Within DFT (r2SCAN), tetragonal BIr4Mg2Sc2 (space group I4/mmm, tetragonal) is found to have a wavelength of the reflectance dip of 470 nm and a R at the reflectance dip of 45 %.
Within DFT (r2SCAN), HfPd9Ag2 (space group P4/mmm) is found to have a wavelength of the reflectance dip of 530 nm and a R at the reflectance dip of 54 %.
Within DFT (r2SCAN), monoclinic Au2La4Pt5 (space group P2/m, monoclinic) is found to have a wavelength of the reflectance dip of 570 nm and a R at the reflectance dip of 38 %.
Within DFT (r2SCAN), cubic HfPdRhZn (space group F-43m, cubic) is found to have a wavelength of the reflectance dip of 550 nm and a R at the reflectance dip of 33 %.
Within DFT (r2SCAN), La6Sn3N2 (space group I4/mmm) is found to have a wavelength of the reflectance dip of 570 nm and a R at the reflectance dip of 38 %.
Within DFT (r2SCAN), LaRuSn3 (space group Pm-3n) is found to have a wavelength of the reflectance dip of 430 nm and a R at the reflectance dip of 46 %.
tetragonal AsPRh4 (space group P4/mmm, tetragonal) was studied in DFT (r2SCAN), where its wavelength of the reflectance dip equals 410 nm and its R at the reflectance dip equals 35 %.
Within DFT (r2SCAN), tetragonal AgCl2F2Rb2 (space group I4/mmm, tetragonal) is found to have a wavelength of the reflectance dip of 450 nm and a R at the reflectance dip of 7 %.
Within DFT (r2SCAN), TiFe5 (space group Cmmm) is found to have a wavelength of the reflectance dip of 410 nm and a R at the reflectance dip of 50 %.
Within DFT (r2SCAN), Ba2Mg3Ga (space group R-3m) is found to have a wavelength of the reflectance dip of 430 nm and a R at the reflectance dip of 49 %.